According to revPBE, Na6Si3OS8 (space group P2_1/c, monoclinic) has a unit cell volume (Z = 4) of 1742 Å³.
According to HSE06, Cs2Na2HfSe4 (space group C222) has a unit cell volume (18 atoms) of 690.7 Å³ and a volume per atom of 38.37 Å³.
At the MACE-MPA-0 (machine-learned potential) level, Ba4Ge2N4Br2ICl (space group P1, triclinic) shows a unit cell volume (14 atoms) of 410.4 Å³.
At the GFN1-xTB (tight binding) level, ordered AlP0.75Sb0.25 (space group Amm2, orthorhombic) shows a volume of the conventional unit cell (16 atoms) of 353.2 Å³.
At the PBEsol level, samarium scandium silicide (SmScSi) (space group I4/mmm, tetragonal) shows a unit-cell volume of 281.9 Å³, a number of formula units Z of 4 and a volume per atom of 23.49 Å³.
At the r2SCAN+rVV10 level, bismuth indium telluride (Bi2In2Te5) (space group P-3m1, trigonal) shows a volume of the unit cell (9 atoms) of 292.3 Å³.
According to r2SCAN, Ag2GeSSe2 (space group Cmc2_1, orthorhombic) has a unit cell volume (24 atoms) of 584.9 Å³.
At the PBE level, Ti3Co3Si2Ge (space group P-6) shows a unit cell volume (Z = 1) of 119.0 Å³ and a volume per atom of 13.22 Å³.
At the r2SCAN level, hafnium manganese silicide (HfMnSi) (space group Pnma, orthorhombic) shows a unit cell volume (12 atoms) of 187.6 Å³.
At the PW91 level, InGaPSb (space group Pmm2) shows a unit cell volume of 114.4 Å³ and a number of atoms in the cell of 4.
At the PBEsol level, SrSc2ZrO6 (space group I-42m) shows a unit cell volume (20 atoms) of 245.9 Å³ and a volume per atom of 12.30 Å³.
At the PET-OMat-S (machine-learned potential) level, tin ditelluride (space group Fdd2, orthorhombic) shows a cell volume V (Z = 24) of 3294 Å³.